DFT results

orthorhombic SrMn2P2 (Fmmm) | MACE-MPA-0 (machine-learned potential) | unit cell volume: 345.6 Å³ | number of atoms in the cell: 20 | volume per atom: 17.28 Å³
orthorhombic TlSnTeBr (Pmm2) | r2SCAN | unit cell volume: 145.2 Å³ | number of formula units Z: 1
rhombohedral NaLuO2 (R-3m) | PBEsol | cell volume (hexagonal axes): 155.9 Å³ | number of formula units Z: 3
Al3As3Si3SeS2 (P31m) | PET-OMat-S+D3(BJ) (machine-learned potential) | unit cell volume (12 atoms): 267.0 Å³ | volume per atom: 22.25 Å³
tetragonal Sr3TiRuO7 (I4mm) | PBEsol | unit cell volume (Z = 2): 305.0 Å³ | volume per atom: 12.71 Å³
orthorhombic LaIrZn (Imma) | PET-OMAD-S (machine-learned potential) | cell volume V: 224.5 Å³ | number of formula units Z: 4
monoclinic CaTa2F12 (P2/m) | r2SCAN+rVV10 | volume of the conventional unit cell (Z = 1): 228.8 Å³ | volume per atom: 15.25 Å³
tetragonal La2Ni (I4/mcm) | LDA | unit cell volume: 291.7 Å³ | number of formula units Z: 4 | volume per atom: 24.31 Å³
Ir2Pb (Pnma) | HSE06 | cell volume (12 atoms): 201.6 Å³ | volume per atom: 16.80 Å³
tetragonal BaAg2GeS4 (I-42m) | r2SCAN | unit cell volume: 379.2 Å³ | number of atoms in the cell: 16
orthorhombic ScPtIn2 (Cmcm) | PET-MAD-S 1.6 (machine-learned potential) | unit cell volume (16 atoms): 331.4 Å³ | volume per atom: 20.71 Å³
Pb3Sn2CdS6 (C2/m) | PBEsol0 | unit cell volume: 577.9 Å³ | number of atoms in the cell: 24
monoclinic Mg10GdY (C2/m) | HSE03 | cell volume (24 atoms): 595.2 Å³
tetragonal TaMoN (P4/nmm) | PBE | unit cell volume: 75.06 Å³ | number of atoms in the cell: 6
rhombohedral BiInSb2S6 (R3m) | r2SCAN+D3(BJ) | volume of the unit cell (hexagonal axes, 30 atoms): 726.8 Å³ | volume per atom: 24.23 Å³
D019 Co3Pt | r2SCAN | unit-cell volume (Z = 2): 95.96 Å³
orthorhombic VAu2 (Immm) | PBEsol (remark: not the ground state) | cell volume (Z = 2): 95.34 Å³ | volume per atom: 15.89 Å³
monoclinic PdCu4Ag2In2 (C2/m) | SOGGA | unit cell volume: 265.7 Å³ | number of atoms in the cell: 18
rhombohedral Cd2BiTaO6 (R-3) | MACE-MPA-0 (machine-learned potential) | unit-cell volume (hexagonal axes): 425.9 Å³ | number of atoms in the cell: 30 | volume per atom: 14.20 Å³
cubic Ti3TaO (Pm-3m) | LDA+U | unit-cell volume: 71.86 Å³ | number of formula units Z: 1
monoclinic ZnCdS2 (Cm) | PBE | volume of the unit cell: 550.9 Å³ | number of formula units Z: 6
ScB12 (Fm-3m) | HSE06 | unit-cell volume: 401.7 Å³ | number of atoms in the cell: 52 | volume per atom: 7.725 Å³
tetragonal Ca2FeO3I (P4/nmm) | r2SCAN+U+rVV10 | unit-cell volume (14 atoms): 235.8 Å³
tetragonal YScIn2N4 (P4mm) | HSE06 | cell volume (8 atoms): 102.1 Å³
LaInGe (P3m1) | PET-OMAD-S (machine-learned potential) | unit cell volume: 79.48 Å³ | number of atoms in the cell: 3
hexagonal Ti6MnAl2 (P-62m) | r2SCAN | conventional cell volume: 148.3 Å³ | number of formula units Z: 1
Au2BiSn (P-6m2) | AM05 | conventional cell volume (Z = 1): 95.91 Å³ | volume per atom: 23.98 Å³
omega-Nb (P6/mmm) | GFN1-xTB (tight binding) | unit cell volume (3 atoms): 59.33 Å³
hexagonal K3P (P63/mmc) | PW91 | unit cell volume (Z = 2): 287.7 Å³
cubic MgTe (Fm-3m) | r2SCAN | unit-cell volume (8 atoms): 210.6 Å³ | volume per atom: 26.33 Å³
monoclinic Mg2HgZnSe2S2 (C2) | WC | volume of the conventional unit cell: 383.7 Å³ | number of atoms in the cell: 16
hexagonal ZrRuZn (P-62m) | SCAN+rVV10 | cell volume V: 147.1 Å³ | number of formula units Z: 3